{"compound": "Sr₅Pd₂Au₂ intermetallic", "space_group": "Cmce", "method": "r²SCAN", "mass per unit volume [g cm⁻³]": 6.38}